First-principles data

Task: estimate the hybrid DFT (HSE06) result for fcc Pt.
Answer: volume of the conventional unit cell 60.56 Å³, number of atoms in the cell 4 and volume per atom 15.14 Å³

Q: What does revPBE+D3 give for Co2Na7O6 in #15?
A: The cell volume V is 839.4 Å³ and the number of formula units Z is 4.

Q: What does DFT (r2SCAN) give for RhNaS2 in #166?
A: The volume of the unit cell (hexagonal axes) is 211.7 Å³ and the number of formula units Z is 3.

Task: estimate the DFT (r2SCAN) result for Al5Ga3PAs7 in #6.
Answer: volume of the unit cell 360.2 Å³ and number of atoms in the cell 16

Q: What does Stillinger-Weber (force field) give for Zn4Cd2S2Te3Se in #5 (remark: doubtful: it relaxed to a cell whose proportions differ from the given one's by over 8%)?
A: The unit cell volume (24 atoms) is 583.1 Å³.

Task: estimate the DFT-PBE result for SnPt5Co2 in #123.
Answer: unit cell volume 121.7 Å³ and number of atoms in the cell 8

Q: What does r2SCAN+rVV10 give for AcBr3 in Cmcm?
A: The unit cell volume is 508.8 Å³ and the number of atoms in the cell is 16.

Task: estimate the DFT (r2SCAN) result for UGeS in I4/mmm (remark: doubtful).
Answer: unit cell volume (Z = 4) 251.6 Å³ and volume per atom 20.97 Å³

Task: estimate the WC result for MgHg2ZnS4 in R3m.
Answer: unit cell volume (hexagonal axes) 551.4 Å³ and number of atoms in the cell 24

Q: What does DFT (r2SCAN) give for CoTcF6 in R-3?
A: The unit cell volume (hexagonal axes) is 304.6 Å³ and the number of formula units Z is 3.

Task: estimate the DFT (r2SCAN) result for Ca3SrN2I2 in #156.
Answer: unit-cell volume 190.2 Å³ and number of formula units Z 1

Q: What does r2SCAN+rVV10 give for laitakarite (Bi4Se3)?
A: The cell volume (hexagonal axes) is 645.3 Å³, the number of formula units Z is 3 and the volume per atom is 30.73 Å³.

Task: estimate the r2SCAN+rVV10 result for Cd3LaAs3 in #194.
Answer: volume of the unit cell (Z = 2) 365.3 Å³ and volume per atom 26.09 Å³

Q: What does DFT-PBEsol give for SiTa in #194?
A: The unit-cell volume is 62.40 Å³, the number of atoms in the cell is 4 and the volume per atom is 15.60 Å³.

Q: What does HISS give for Ru2BaSb2 in #139?
A: The volume of the conventional unit cell is 236.7 Å³ and the number of formula units Z is 2.

Q: What does SevenNet-0 (machine-learned potential) give for Sr4Ni4Sn2SiGe5 in Cm?
A: The cell volume V is 678.8 Å³ and the number of atoms in the cell is 32.

Task: estimate the rev-vdW-DF2 result for rock-salt TaC in Fm-3m.
Answer: unit-cell volume 88.00 Å³, number of atoms in the cell 8 and volume per atom 11.00 Å³

Task: estimate the DFT (LDA) result for Y3SrSi4 in #8.
Answer: cell volume (Z = 2) 347.0 Å³

Task: estimate the AM05 result for InGa3As4 in Pmm2.
Answer: unit-cell volume 196.7 Å³, number of formula units Z 1 and volume per atom 24.58 Å³

Task: estimate the r2SCAN+D3(BJ) result for MoVO5 in #85.
Answer: cell volume V 179.7 Å³ and number of formula units Z 2

Q: What does BEEF-vdW give for RbCl2 in C2/m?
A: The volume of the conventional unit cell (12 atoms) is 458.6 Å³.

Q: What does r2SCAN+SOC give for SnZrBa2O6 in #225?
A: The unit cell volume is 578.2 Å³ and the number of formula units Z is 4.

Task: estimate the DFT (r2SCAN) result for Mg2Y3 in #123.
Answer: cell volume V (10 atoms) 289.8 Å³ and volume per atom 28.98 Å³

Q: What does DFT (r2SCAN) give for Hg2NaF5 in #63?
A: The unit-cell volume is 569.9 Å³ and the number of formula units Z is 4.

Task: estimate the DFT-PBEsol result for VMoP2 in P-3m1.
Answer: conventional cell volume (4 atoms) 53.95 Å³

Q: What does DFT (LDA) give for Ni5SbTe2 in #139?
A: The unit-cell volume (Z = 2) is 259.1 Å³.

Task: estimate the DFT-PBEsol result for ZnNi3Sr2Ge4 in #115.
Answer: unit cell volume 173.5 Å³ and number of formula units Z 1

Task: estimate the PBE0 result for wurtzite MgTe.
Answer: unit cell volume (4 atoms) 135.2 Å³

Task: estimate the revPBE result for NbVSe4 in #65 (remark: doubtful).
Answer: cell volume V 282.7 Å³ and number of formula units Z 2

Task: estimate the DFT (r2SCAN) result for Na2Cu7S8 in R-3m.
Answer: volume of the conventional unit cell (hexagonal axes) 865.5 Å³ and number of atoms in the cell 51

Q: What does DFT (r2SCAN) give for K3MoO7P in #12?
A: The cell volume V is 737.8 Å³ and the number of formula units Z is 4.

Q: What does DFT (r2SCAN) give for Nb4Ta4Ge3C6 in #187?
A: The unit cell volume is 223.9 Å³ and the number of atoms in the cell is 17.